Computed values

Compound, Symmetry, System, Method, Remark, Result
diantimony triselenide (Sb2Se3), "C2/m, #12", "Mg dopant on a Sb site (Mg_{Sb}), Wyckoff 4i, x = 0.3, y = 0, z = 0.86, growth conditions giving the defect its lowest formation energy", r2SCAN+rVV10 with HSE06 band edges, -, formation energy with Fermi level at valence band top (charge +1) 0.81 eV; formation energy with Fermi level at valence band top (charge 0) 0.17 eV; formation energy with Fermi level at valence band top (charge -1) 0.17 eV
silicon(IV) sulfide (SiS2), "P2_1/c, #14", "Al dopant on a Si site (Al_{Si}), in the growth environment that most promotes this defect", r2SCAN+rVV10 with HSE06 band edges, further charges may be stable, formation energy with Fermi level at valence band top (charge 0) 1.12 eV; formation energy with Fermi level at valence band top (charge -1) 2.28 eV
tellurium(IV) oxide (TeO2), "C2/c, #15", "Cl dopant on an O site (Cl_{O}), in the growth environment that most promotes this defect", r2SCAN+rVV10 with HSE06 band edges, further charges may be stable, formation energy with Fermi level at valence band top (charge +1) 0.00 eV; formation energy with Fermi level at valence band top (charge 0) 2.32 eV; formation energy with Fermi level at valence band top (charge -1) 4.60 eV
LuBiO3, C2/c, "Pb on Bi's site, in the growth that favours it most", r2SCAN with HSE06 band edges, -, formation energy with Fermi level at valence band top (charge 0) 1.12 eV; formation energy with Fermi level at valence band top (charge -1) 2.33 eV
BiBO3, P21/c, "Sn on Bi's site, in the growth that favours it most", r2SCAN with HSE06 band edges, -, formation energy with Fermi level at valence band top (charge 0) 1.89 eV; formation energy with Fermi level at valence band top (charge -1) 3.77 eV
GaZn2AgSe4, "I-42m, #121", "Ag-on-Zn antisite (Ag_{Zn}), in the growth environment that most promotes this defect", r2SCAN with HSE06 band edges, -, formation energy with Fermi level at valence band top (charge -1) 1.12 eV
high-temperature monoclinic bismuth orthophosphate, -, "Pb dopant on a Bi site (Pb_{Bi}), in the growth environment that most promotes this defect", r2SCAN with HSE06 band edges, -, formation energy with Fermi level at valence band top (charge 0) 1.24 eV; formation energy with Fermi level at valence band top (charge -1) 2.58 eV
AlTbSr2Se5, "Cmc2_1, #36", "La dopant on a Sr site (La_{Sr}), Wyckoff site 4a, (x, y, z) = (0, 0.12, 0), atomic chemical potentials minimizing the defect formation energy", r2SCAN+rVV10 with HSE06 band edges, further charges may be stable, formation energy with Fermi level at valence band top (charge +1) -1.73 eV; formation energy with Fermi level at valence band top (charge 0) 0.70 eV
arsenopyrite-type rhodium diantimonide, -, "C dopant on a Sb site (C_{Sb}), at (0.16, 0.14, 0.83), Wyckoff 4e, for the growth condition that minimizes the defect's E_f", r2SCAN with HSE06 band edges, -, formation energy with Fermi level at valence band top (charge +1) 4.05 eV; formation energy with Fermi level at valence band top (charge 0) 4.16 eV; formation energy with Fermi level at valence band top (charge -1) 4.64 eV
MoMg3N4, "Pmn2_1, #31", "interstitial H (H_{i}), in the growth environment that most promotes this defect", r2SCAN with HSE06 band edges, -, formation energy with Fermi level at valence band top (charge +1) -0.84 eV; formation energy with Fermi level at valence band top (charge 0) 2.38 eV; formation energy with Fermi level at valence band top (charge -1) 5.07 eV
Pb(OH)I, Pnma, "Cl on O's site, in equilibrium with the phases into which the crystal would decompose", r2SCAN with HSE06 band edges, -, formation energy with Fermi level at valence band top (charge +1) 0.51 eV; formation energy with Fermi level at valence band top (charge 0) 3.18 eV; formation energy with Fermi level at valence band top (charge -1) 4.75 eV
SnHfO4, "Cmmm, #65", "Hf self-interstitial (Hf_{i}), in the growth environment that most promotes this defect", r2SCAN with HSE06 band edges, further charges may be stable, formation energy with Fermi level at valence band top (charge +4) -5.54 eV; formation energy with Fermi level at valence band top (charge +3) -2.79 eV; formation energy with Fermi level at valence band top (charge +2) -0.25 eV
Cu2MoSe4, P-42m, "Mn on Cu's site, in the growth that favours it most", r2SCAN+rVV10 with HSE06 band edges, -, formation energy with Fermi level at valence band top (charge -1) 2.22 eV
CdP2, Pna21, "Se on P's site, site 4a at 0.01 0.73 0.15, in the growth that favours it most", r2SCAN with HSE06 band edges, further charges may be stable, formation energy with Fermi level at valence band top (charge +1) 0.44 eV; formation energy with Fermi level at valence band top (charge 0) 1.89 eV; formation energy with Fermi level at valence band top (charge -1) 3.33 eV
Bi2WO10Te2, "C2/c, #15", "Sn dopant on a Bi site (Sn_{Bi}), in the growth environment that most promotes this defect", r2SCAN+rVV10 with HSE06 band edges, -, formation energy with Fermi level at valence band top (charge 0) 1.93 eV; formation energy with Fermi level at valence band top (charge -1) 3.88 eV
C11H16Cl3N5Pd, "P-1, #2", "Br dopant on a Cl site (Br_{Cl}), 2i site at (0.28, 0.17, 0.53), in equilibrium with the host's decomposition products", r2SCAN+rVV10 with HSE06 band edges, -, formation energy with Fermi level at valence band top (charge 0) -0.02 eV
Ag5KS3, "P-62c, #190", "N dopant on a S site (N_{S}), lattice site 6h, frac. coords 0.45 0.22 0.25, in the growth limit where the defect forms most readily", r2SCAN with HSE06 band edges, -, formation energy with Fermi level at valence band top (charge +1) 4.26 eV; formation energy with Fermi level at valence band top (charge 0) 4.30 eV; formation energy with Fermi level at valence band top (charge -1) 5.26 eV
pyrochlore LHO, "Fd-3m, #227", "La self-interstitial (La_{i}), in the growth environment that most promotes this defect", r2SCAN with HSE06 band edges, further charges may be stable, formation energy with Fermi level at valence band top (charge +3) -8.13 eV; formation energy with Fermi level at valence band top (charge +2) -3.51 eV
AlK3As2, "P-1, #2", "O dopant on an As site (O_{As}), Wyckoff 2i, x = 0.37, y = 0.28, z = 0.65, growth conditions giving the defect its lowest formation energy", r2SCAN+rVV10 with HSE06 band edges, further charges may be stable, formation energy with Fermi level at valence band top (charge +1) 0.08 eV; formation energy with Fermi level at valence band top (charge -1) 2.65 eV
zirconium titanate (ZrTiO4), "P2/c, #13", "O self-interstitial (O_{i}), in the growth environment that most promotes this defect", r2SCAN with HSE06 band edges, further charges may be stable, formation energy with Fermi level at valence band top (charge +1) 2.05 eV; formation energy with Fermi level at valence band top (charge 0) 2.97 eV; formation energy with Fermi level at valence band top (charge -1) 5.65 eV; formation energy with Fermi level at valence band top (charge -2) 7.61 eV
Pt2SnS6, C2/m, "Pt vacancy, in the growth that favours it most", r2SCAN+rVV10 with HSE06 band edges, -, formation energy with Fermi level at valence band top (charge +2) 1.76 eV; formation energy with Fermi level at valence band top (charge +1) 2.06 eV; formation energy with Fermi level at valence band top (charge 0) 2.91 eV; formation energy with Fermi level at valence band top (charge -1) 4.26 eV; formation energy with Fermi level at valence band top (charge -2) 5.68 eV; formation energy with Fermi level at valence band top (charge -3) 7.78 eV
AuLaBaSeS2, "Cmcm, #63", "interstitial H (H_{i}), in the growth environment that most promotes this defect", r2SCAN+rVV10 with HSE06 band edges, -, formation energy with Fermi level at valence band top (charge +1) 0.23 eV; formation energy with Fermi level at valence band top (charge -1) 3.17 eV
Ge2ON2, Cmc21, "C on O's site, in equilibrium with the phases into which the crystal would decompose", r2SCAN with HSE06 band edges, further charges may be stable, formation energy with Fermi level at valence band top (charge +1) 2.25 eV; formation energy with Fermi level at valence band top (charge 0) 3.44 eV; formation energy with Fermi level at valence band top (charge -1) 7.04 eV
Al2BiSe4, "P4/nnc, #126", "S dopant on a Se site (S_{Se}), in the growth environment that most promotes this defect", r2SCAN+rVV10 with HSE06 band edges, -, formation energy with Fermi level at valence band top (charge 0) 0.07 eV